{"formula": "Sc2TiO5", "sg": "Cmc21", "xc": "Boltzmann equation in r2SCAN", "ratio of coherence conductivity κ_c to total lattice thermal conductivity κ_L at 300 K (BTE with the r2SCAN functional) [%]": 7.08, "lattice thermal conductivity anisotropy ratio κ_max/κ_min at 300 K (BTE, r2SCAN)": 1.24, "smallest eigenvalue of the κ_L tensor at 300 K (r2SCAN-BTE) [W/mK]": 7.75, "mode-averaged phonon linewidth normalized by frequency at 300 K with the r2SCAN meta-GGA [%]": 2.3, "average lattice thermal conductivity at 300 K from the Boltzmann transport equation with r2SCAN [W/mK]": 8.94}
{"formula": "Cr3NiMg2S8", "sg": "R-3m", "xc": "r2SCAN + SOC", "spin magnetization μ₀M [T]": 0.36}